According to r2SCAN+rVV10, BaO$_{4}$Zn$_{3}$ (P3$_{1}$21) has a total spin moment per formula unit of 0.00 μB. At the r2SCAN meta-GGA level, CuGdPb (P6$_{3}$/mmc) (remark: other calculations of this phase find no net moment) shows a total spin moment per formula unit of 7.19 μB.